Computed values

formula	symmetry	case	method	remark	result
MgAl2Te3Se	P1	at 600 K	r²SCAN+rVV10	-	lattice component of thermal conductivity (κ_l) 2.7 W/(m·K); lattice thermal conductivity κ_pure of isotopically pure material 2.8 W/(m·K); phonon thermal conductivity κ_ph in grains of size 100 nm 1.8 W/(m·K); thermal diffusivity α (lattice only) 2.0 mm²/s; constant-volume volumetric heat capacity ρc_v 1.33 MJ/(m³ K); heat-capacity-weighted phonon–phonon linewidth in per cent of frequency 1.9
CuAu-ordered Ga₀.₅Al₀.₅N	-	nitrogen vacancy defect	DD-RSH-CAM	-	(3+/2+) level relative to the valence band maximum 0.93 eV; (3+/2+) level's depth below the conduction band minimum 3.87 eV; (2+/1+) level relative to the valence band maximum 1.10 eV; (2+/1+) level's depth below the conduction band minimum 3.69 eV; (1+/0) level relative to the valence band maximum 4.11 eV; donor ionization energy (1+/0) 0.69 eV
Pb₃SnSeTe₃	P4/mmm	-	GAM	-	Voigt–Reuss–Hill shear modulus 19.94 GPa; Young's modulus (Voigt–Reuss–Hill average) 49.41 GPa; elastic stiffness c11 58.66 GPa; elastic stiffness c12 28.22 GPa; elastic stiffness c13 8.93 GPa
SrCa₃Pt₂Pd	R-3m	R-3m ordering, 25% unlike pairs	PET-OMat-S (machine-learned potential)	-	energy difference ΔE with respect to the R3m arrangement having 50% dissimilar-atom pairs 14.65 meV/atom
MgZr₂F₁₀	C2/c	-	r2SCAN	-	E(VB) − E(VB−1) 0.00 eV
ZrTiAuN	Cmcm	-	r2SCAN	-	K_0 187 GPa
LiIn₂AlCl₆	Fm-3m	-	PBEsol	-	average ε_∞ 4.426; isotropically averaged refractive index n(λ → ∞) 2.104; optical anisotropy Δn (n_e − n_o) 0.000; softest optical mode frequency at q = 0 (negative if unstable) -28.35 cm-1
SrZn(SeO₃)₂	P2₁/c	-	HSE06	-	high-frequency relative permittivity 2.93; refractive index n 1.71; optical birefringence 0.024; reflectance R (hν < E_g) 0.069; α_e 14.7 Å³ per formula unit
ScAu₂Al₂	I4/mmm	-	r2SCAN	-	unscreened Drude plasma energy 5.84 eV; lowest bare plasma energy over all polarisations 4.78 eV; lowest volume plasmon energy E_p 13.18 eV; plasmonic quality factor −ε_1/ε_2 at 633 nm 0.11; solar absorptance α_s (opaque) 37 %; daylight transmittance of a 10 nm film 24 %
α-bismuth tetratitanate	-	-	r²SCAN with HSE06 band edges	-	p-type limit of E_F − E_V 1.33 eV; n-type Fermi-level limit below the conduction band edge 0.56 eV
amorphous Sn39Al31Ga30 oxide	-	-	r²SCAN+rVV10	a learned potential made the glass	electronic contribution to the dielectric constant 3.67; static dielectric constant ε_0 12.2
YBi2O4I	P4/mmm	-	r²SCAN shifted to the HSE06 gap	-	computed E_onset − E_g 0.53 eV; photon energy at which the direct absorption coefficient reaches 10 μm⁻¹ 3.57 eV; direct contribution to the absorption coefficient at 589 nm 0.00 per μm; limiting efficiency of a 0.5-micrometre-thick solar cell based on the direct absorption spectrum 6.5 %
Rb₂MnSiS₄	Fddd	-	r²SCAN+rVV10	-	mean-field transition temperature T_MF 32 K; Curie–Weiss θ -34 K
C₂₇H₁₈Br₂	C2	-	r²SCAN+rVV10	-	K_0 10 GPa
W₄GaTe₄Se₄	F-43m	-	PBEsol	-	heat of formation -0.30 eV/atom
cubic Ge(100) with a cubic GaSb(100) overlayer	-	-	r²SCAN+rVV10	-	work of separation (WoS) 1.30 J/m²; shortest interatomic distance across the interface 2.43 Å; potential step due to the interface dipole -0.235 eV
MgHfN₂(10-17) surface	R-3m	top layer half a layer of Mg, then N, from the bulk band edges	HSE06	-	surface EA 2.00 eV
C12H16CoN6O2S2	P-1	-	r²SCAN+rVV10	-	stiffness coefficient c44 4.7 GPa; stiffness coefficient c55 9.2 GPa; stiffness coefficient c66 4.3 GPa; stiffness coefficient c14 -2.1 GPa; stiffness coefficient c15 -3.1 GPa; stiffness coefficient c16 -2.6 GPa
CaPb₃Ge₂O₈	C2	under uniaxial strain of +1% in the [010] direction, other dimensions fixed	PBEsol	-	effective mass of electrons 1.27 m_0
BaH₄I₂O₁₀·2H₂O	C2/c	-	r2SCAN	-	electron effective mass at 9° from the normal to the ab plane 0.64 m_0; electron effective mass m_e* along the b direction 0.77 m_0; electron effective mass m_e* at 9° from a 0.95 m_0
MgAg₆	R-3m	-	r2SCAN	-	Bader partial charge averaged over Mg sites 1.57 e; Bader partial charge averaged over Ag sites -0.26 e
C22H20CuN4O6	P-1	-	r²SCAN+rVV10	-	stiffness coefficient c45 2.3 GPa; stiffness coefficient c46 1.6 GPa; stiffness coefficient c56 2.7 GPa
Hf4NbZn5	P4/mmm	neutral Nb-on-Zn antisite (site 2 of 3), 40-atom cell, from the pure elements	PBEsol	-	energy of formation -0.02 eV
LiRu₂Ga₃	Cmmm	-	r2SCAN	-	mean atoms-in-molecules (AIM) basin volume for Li 3.2 Å³; mean atoms-in-molecules (AIM) basin volume for Ru 18.1 Å³; mean atoms-in-molecules (AIM) basin volume for Ga 14.2 Å³